Simulation summary

Sc₃Cu₃SiGe₂ in P-62m, #189 by r2SCAN (remark: doubtful) -> basal-plane ρe-ph at 300 K 63.18 μΩ cm, ρph(300 K) along c 23.42 μΩ cm, electron-phonon interaction constant lambda 0.110, electronic mean free path at T = 300 K 14.33 nm
Hf₄AlSiC₂ in P-6m2, #187 by r2SCAN -> basal-plane ρe-ph at 300 K 28.30 μΩ cm, ρph(300 K) along c 42.60 μΩ cm, electron-phonon interaction constant lambda 0.506, electronic mean free path at T = 300 K 5.932 nm
MoIr2Si2 in P-3m1 by r2SCAN -> basal-plane ρe-ph at 300 K 24.76 μΩ cm, ρph(300 K) along c 28.64 μΩ cm, electron-phonon interaction constant lambda 0.736, electronic mean free path at T = 300 K 3.737 nm
CaYSb in P4/nmm by r2SCAN (remark: doubtful) -> basal-plane ρe-ph at 300 K 63.64 μΩ cm, ρph(300 K) along c 138.5 μΩ cm, electron-phonon interaction constant lambda 0.206, electronic mean free path at T = 300 K 8.898 nm
Hf₃Si in I4/mmm, #139 by PBEsol -> basal-plane ρe-ph at 300 K 40.68 μΩ cm, ρph(300 K) along c 60.13 μΩ cm, electron-phonon interaction constant lambda 0.653, electronic mean free path at T = 300 K 3.051 nm
Ca₂LaAl₉ in R-3m, #166 by r2SCAN -> basal-plane ρe-ph at 300 K 30.91 μΩ cm, ρph(300 K) along c 38.26 μΩ cm, electron-phonon interaction constant lambda 0.507, electronic mean free path at T = 300 K 6.185 nm
V2CGe in P63/mmc by PBEsol -> basal-plane ρe-ph at 300 K 20.42 μΩ cm, ρph(300 K) along c 29.23 μΩ cm, electron-phonon interaction constant lambda 0.440, electronic mean free path at T = 300 K 4.928 nm [experimental value: resistivity = 36 μΩ cm (300 K)]